{"formula": "monoclinic CaRuF6", "sg": "C2/m", "xc": "r2SCAN+rVV10", "300 K effective density of valence-band states NV [cm^-3]": 2.4e+21, "energy separation to the next valence band of the same spin [eV]": 0.71}
{"formula": "rhombohedral Rb4Np3PuS8", "sg": "R-3m", "xc": "r2SCAN+rVV10", "300 K effective density of valence-band states NV [cm^-3]": 1.3e+20, "energy separation to the next valence band of the same spin [eV]": 0.08, "absolute energy difference between the majority- and minority-spin VBMs [eV]": 0.19}
{"formula": "orthorhombic CuTa2O6", "sg": "Pmmm", "xc": "DFT-r2SCAN", "300 K effective density of valence-band states NV [cm^-3]": 6.4e+19, "energy separation to the next valence band of the same spin [eV]": 0.03, "absolute energy difference between the majority- and minority-spin VBMs [eV]": 0.14}
{"formula": "Na2Mn2CrO6", "sg": "C2", "xc": "r2SCAN+U", "300 K effective density of valence-band states NV [cm^-3]": 7e+20, "energy separation to the next valence band of the same spin [eV]": 1.49, "absolute energy difference between the majority- and minority-spin VBMs [eV]": 0.44}